{"formula": "O6RbU2", "sg": "Imma, #74", "xc": "r²SCAN+U shifted to the HSE06 gap", "direct absorption onset at α = 1 μm⁻¹ [eV]": 2.88, "calculated optical absorption onset relative to Eg [eV]": 0.01, "direct absorption onset at α = 10 μm⁻¹ [eV]": 4.51, "α_dir(589 nm) [per μm]": 0.00, "photovoltaic efficiency limit of a 0.5 μm film from direct optical transitions [%]": 1.8}
{"formula": "F6PuRb3", "sg": "P21/c, #14", "xc": "r²SCAN shifted to the HSE06 gap", "direct absorption onset at α = 1 μm⁻¹ [eV]": 5.80, "calculated optical absorption onset relative to Eg [eV]": 2.31, "direct absorption onset at α = 10 μm⁻¹ [eV]": 6.14, "α_dir(589 nm) [per μm]": 0.00, "photovoltaic efficiency limit of a 0.5 μm film from direct optical transitions [%]": 0.0}
{"formula": "C10H8CaCuO11", "sg": "C2/c, #15", "xc": "r²SCAN+rVV10 shifted to the HSE06 gap", "direct absorption onset at α = 1 μm⁻¹ [eV]": 4.06, "calculated optical absorption onset relative to Eg [eV]": 0.04, "direct absorption onset at α = 10 μm⁻¹ [eV]": 5.34, "α_dir(589 nm) [per μm]": 0.00, "photovoltaic efficiency limit of a 0.5 μm film from direct optical transitions [%]": 0.0}
{"formula": "sekaninaite (Al4Fe2O18Si5)", "xc": "r²SCAN+U shifted to the HSE06 gap", "direct absorption onset at α = 1 μm⁻¹ [eV]": 5.68, "calculated optical absorption onset relative to Eg [eV]": 1.52, "direct absorption onset at α = 10 μm⁻¹ [eV]": 7.51, "α_dir(589 nm) [per μm]": 0.00, "photovoltaic efficiency limit of a 0.5 μm film from direct optical transitions [%]": 0.0}